Q: What does r2SCAN+rVV10 give for NaTeBr4 in Cccm?
A: The tellurium 5s occupation number per atom is 1.9, the occupied Te 5s band centre relative to EF is -11.64 eV, the tellurium 5p occupation number per atom is 3.2, the bromine 4p occupation number per atom is 5.4 and the occupied Br 4p band centre relative to EF is -2.71 eV.